Simulation summary

Sc3Co2Zn (space group P4/mmm); r2SCAN; conventional cell volume 96.83 Å³; number of formula units Z 1
yttrium diboride (space group #65); MACE-MPA-0 (machine-learned potential); unit cell volume (6 atoms) 71.69 Å³; volume per atom 11.95 Å³
Cd2HgZn3Se6 (space group P3m1); r2SCAN+SOC; volume of the conventional unit cell 308.8 Å³; number of atoms in the cell 12
PtAg2 (space group Fm-3m); LAK; unit cell volume 264.6 Å³; number of formula units Z 4
NaAgXeO2 (space group #141); r2SCAN; conventional cell volume (Z = 8) 1014 Å³
LiCdBi intermetallic (space group #216); r2SCAN+D4; unit cell volume (12 atoms) 318.4 Å³
GeSi5 (space group #44); GFN1-xTB (tight binding); unit cell volume (Z = 2) 268.5 Å³; volume per atom 22.37 Å³
Al3As2Sb (space group #186); PBEsol; unit cell volume 298.2 Å³; number of atoms in the cell 12; volume per atom 24.85 Å³